First-principles data

Q: What does r2SCAN give for Li3Ta8Ir8Al3Sn5 (space group R3m, no. 160)?
A: The total magnetic moment is 0.00 μB per formula unit.

Q: What does OFR2 give for CrZr2NbN4 (space group C2/m, no. 12) (remark: another spin order may be lower)?
A: The magnetic moment is 2.18 μB per formula unit.

Q: What does r2SCAN give for CaVO2F3 (space group Cc, no. 9)?
A: The net magnetic moment per f.u. is 0.00 μB.

Q: What does r2SCAN give for Re5Tc2CN2 (space group P-6m2)?
A: The magnetic moment is 0.00 μB/formula unit.

Q: What does r2SCAN give for FePdNi2 (space group P4/mmm, no. 123)?
A: The total magnetic moment per formula unit is 5.10 μB.

Task: estimate the r2SCAN result for VCuZn2Ga2 (space group P4/nmm, no. 129).
Answer: total magnetic moment 0.00 μB per formula unit

Q: What does rev-vdW-DF2 give for Bi2Ge2S5 (space group P-3m1, no. 164)?
A: The net magnetic moment is 0.00 μB per formula unit.

Q: What does MN12-SX give for MnFeAl2 (space group P4/mmm) (remark: other calculations of this phase find no net moment)?
A: The magnetic moment is 2.73 μB per formula unit.